Calculated properties

With r2SCAN, we obtain for the (20-1) surface of Ca2FeN2 (C2/m) (ending in Ca over CaN2, from the bulk band edges) a surface electron affinity χ of 1.5 eV.

With HSE06, we obtain for the (01$\bar{1}$8) surface of calcite-type vanadium borate (R$\bar{3}$c) (O termination above VBO, from the bulk band edges) a surface electron affinity χ of 3.8 eV.

Calculations on the (110) surface of Sr$_{3}$Al$_{2}$Bi$_{4}$ (C2/c) (Bi termination above Al, from the bulk band edges) with r2SCAN+rVV10 yield a surface electron affinity χ of 2.9 eV.

Calculations on the (100) surface of Sn2Te5 (C2/m) (ending in SnTe over Te, from the bulk band edges) with HSE06 yield a surface electron affinity χ of 4.2 eV.

Calculations on the (21$\bar{3}$0) surface of stillwellite-type barium borophosphate (O termination above half a plane of O, BaP (out of Ba$_{2}$BP$_{2}$O$_{2}$), O (out of 3 O), O (out of BO$_{2}$), O, half a plane of O, BaBP (out of Ba$_{2}$BP$_{2}$O$_{2}$), BO$_{2}$, O, 3 O, O, BO (out of BO$_{2}$) and BaP, from the bulk band edges) with r2SCAN yield a surface electron affinity χ of 0.6 eV.

Calculations on the (021) surface of Ca2(C2O4)Cl2·2H2O (C2/m) (ending in O2Cl over C, from the bulk band edges) with HSE06 yield a surface electron affinity χ of 3.1 eV.

Calculations on the (100) surface of Sr$_{2}$ScO$_{3}$Cl (P4/nmm) (4.1 Å film) with HSE06 yield a surface electron affinity χ of 1.8 eV.

With HSE06, we obtain for the (001) surface of tellurium trioxide (C2/m) (3 O termination above 2 Te, from the bulk band edges) a surface electron affinity χ of 6.4 eV.